Computed values

Crystal  Symmetry  Functional  Result
Li2WO4  R-3  PBE0  unit cell volume (hexagonal axes, Z = 18) 1722 Å³
UAs₂  P4/nmm, #129  r²SCANh  unit cell volume 134.0 Å³; number of atoms in the cell 6; volume per atom 22.33 Å³
ReKF₆  Fm3̄m, #225  PET-OMat-S (machine-learned potential)  unit cell volume 767.7 Å³; number of atoms in the cell 32
MgZn8  I4/mmm  PBEsol+D3(BJ)  unit cell volume (Z = 2) 252.1 Å³